orthorhombic scandium indium oxide (Sc3InO2) [Pmmn] by DFT (r2SCAN) -> O NQCC (absolute value) 0.642 MHz, highest pure quadrupole resonance frequency of oxygen 0.193 MHz
orthorhombic gallium oxide (Ga2O3) [Pbcn] by evGW0@PBEsol -> calculated direct band gap 4.713 eV; vs lab value: Ga2O3 (β, C2/m): smallest direct gap = 4.9 eV (ARPES)
Ti3Te4 [C2/m], at 3 GPa by DFT (r2SCAN) -> longest Ti bond length in the first coordination shell 3.405 angstrom, dilatation ΔV/V -4.372 %
monoclinic lanthanum zirconium oxide (La2Zr2O7) [C2/m] by r2SCAN+D3(BJ)-ATM -> low-frequency dielectric constant 11.9; vs lab value: La2Zr2O7 (Fd-3m): static permittivity = 25 (ceramic)